DFT results

Formula & Symmetry & Theory & Energy above hull (E$_{hull}$) [meV/atom] & E$_{coh}$ per atom [eV atom⁻¹] & Density of states at the Fermi energy [per eV per atom] & Sommerfeld constant without mass enhancement [mJ/(mol K²)] & Crystal density [g/cc] \\
\hline
Y$_{2}$AgSi$_{3}$ & Fmmm & r²SCAN & 0.0 & 4.86 & 0.25 & 3.54 & 5.16 \\